First-principles data

crystal	symmetry	system	theory	result
Ta3V2Mo3	Immm	-	r²SCAN	cell volume per atom 15.9 Å³ per atom
double perovskite Ca2ScTaO6	-	at 300 kelvin	r²SCAN	median phonon MFP for thermal transport 36 nm; median heat-carrier speed 3.5 km s⁻¹; median lifetime of the phonons responsible for heat conduction 8.3 ps
ordered Cs0.25K0.75Au	R-3m	-	r²SCAN + SOC	valence-band spin splitting Δ_v 0.00 meV; coefficient α of the SOC-induced valence-band spin splitting 0.00 eV Å; conduction-band spin splitting Δ_c 0.00 meV; conduction-band spin-splitting coefficient α 0.00 eV Å
alpha-aluminum(III) oxide	-	substitutional N impurity at the O site (N(O))	HSE	emission bandwidth at 300 K for electron capture by a center of charge 0 0.89 eV
La5CoAl2	Pbam	-	r²SCAN	PDOS(E_F) of lanthanum 5d orbitals per eV per atom of La 0.87; PDOS(E_F) of lanthanum 4f orbitals per eV per atom of La 0.089; PDOS(E_F) of cobalt 3d orbitals per eV per atom of Co 0.35; PDOS(E_F) of aluminum 3p orbitals per eV per atom of Al 0.73
KBi2CuS4	Cmc21	antisite K on the Cu sublattice (K(Cu))	HSE	(0/2−) level relative to the valence band maximum 1.50 eV; (0/2−) level's depth below the conduction band minimum 0.00 eV
MgIrAl2	Cmcm	-	r²SCAN	zz component of the Mg electric-field-gradient tensor in its principal axis system -2.90 ×10²¹ V/m²; Mg-site field-gradient asymmetry parameter 0.95; modulus of the magnesium nuclear quadrupole coupling e²Qq/h 14.0 MHz; highest Mg NQR frequency 3.72 MHz; zz component of the Al electric-field-gradient tensor in its principal axis system 2.67 ×10²¹ V/m²; Al-site field-gradient asymmetry parameter 0.32
YPdAl6	P4/mmm	-	r²SCAN	imaginary part of the interband dielectric function at 3 eV 21; imaginary part of the interband dielectric function at 5 eV 5.0
Cd3BeSe4	P-43m	at 300 kelvin	r²SCAN+rVV10	ω at 50% κ_ph accumulation 36 1/cm; ω at 90% κ_ph accumulation 73 1/cm
Ca6HfO8	Fm-3m	Ca/Hf site exchange, charge: 0	r²SCAN	energy required to interchange two atoms on nearby lattice sites 2.06 eV
ScTaRh2Bi2	Pmn21	-	r²SCAN	convex hull distance ΔE_hull 3 meV per atom; cohesive energy 5.17 eV per atom; mass density 11.1 g/cm^3; heat of formation with spin-orbit effects included -0.548 eV per atom
Ba2InAlSe5	Cmc21	-	HSE	calculated band-gap energy 2.05 eV